DFT results

Q: What does r²SCAN give for LaNiAuGe2 (P4/nmm)?
A: The ρλ along the worst axis is 27.5 ×10⁻¹⁶ Ω m².

Task: estimate the r²SCAN result for HfTi4Sn (P6/mmm).
Answer: dNN(Ti–Ti) 2.73 Å and first-neighbor distance r(Hf–Sn) 2.89 Å

Task: estimate the DD-RSH-CAM result for CsKI2O6 (Pm).
Answer: calculated bandgap 5.75 eV

Q: What does r2SCAN+U give for BaMn(SeO4)2 (R-3)?
A: The effective valence band density of states (300 K) is 5.3e+20 cm^-3, the splitting between the top valence band and the next same-spin band is 0.01 eV and the depth of the opposite-spin valence-band top below the VBM is 1.51 eV.

Q: What does HSE06 give for FrNp3O9 (P2/m)?
A: The calculated Eg (one spin channel) is 3.04 eV.

Task: estimate the r2SCAN+rVV10 result for beta-glycine (Gly) (P2_1).
Answer: electron effective mass for density of states calculations 6.7 m_e, effective density of states in the conduction band at room temperature 4.3e+20 cm^-3, energy offset of the second conduction band from the first 0.00 eV, hole effective mass 4.1 m_e, hole DOS mass mdh 10 m_e and effective valence band density of states (300 K) 7.9e+20 cm^-3

Q: What does r2SCAN+rVV10 give for W2N (P-31m) (on the lattice of Cr2N)?
A: The N(E) within ~0.2 eV of EF is 0.373 states/eV per atom.

Task: estimate the r2SCAN+U result for K2NaTiF6 (Immm).
Answer: magnetization 0.080 T

Task: estimate the r²SCAN result for La2Ir4AuGe3 (P-4m2).
Answer: atomic volume 19.1 Å3/atom

Task: estimate the r²SCAN result for PtHfIrO6 (Pmn21).
Answer: atomic volume 11.6 Å3/atom

Q: What does r²SCAN give for VWRu2 (P4/mmm)?
A: The Vzz(V) is 2.18 ×10²¹ V/m², the EFG asymmetry parameter η at the V site is 0.00, the V NQCC (absolute value) is 2.75 MHz, the position of the highest-frequency peak in the vanadium NQR spectrum is 0.588 MHz, the Vzz(W) is 3.04 ×10²¹ V/m² and the EFG asymmetry parameter η at the W site is 0.00.

Task: estimate the HSE06 result for Mg2Sc6NO (Fm-3m).
Answer: softest optical mode frequency at q = 0 (negative if unstable) 93.82 1/cm

Task: estimate the r²SCAN result for TmScO2Se (P21/m).
Answer: first-neighbor distance r(Sc–O) 2.04 Å, first-neighbor distance r(Tm–O) 2.18 Å and first-neighbor distance r(Sc–Se) 2.75 Å

Q: What does r²SCAN give for YAl2CNO (R-3m)?
A: The formation energy is -1.78 eV atom⁻¹.

Q: What does r2SCAN with spin–orbit coupling give for FeCo2B (Pnma)?
A: The net spin magnetization is 1.70 T.

Q: What does r²SCAN give for SrAg2In (P6_3/mmc)?
A: The Vzz(Sr) is -2.99 ×10²¹ V/m², the EFG asymmetry parameter η at the Sr site is 0.00, the Sr NQCC (absolute value) is 22.1 MHz, the position of the highest-frequency peak in the strontium NQR spectrum is 3.68 MHz, the Vzz(Ag) is 10.5 ×10²¹ V/m² and the EFG asymmetry parameter η at the Ag site is 0.00.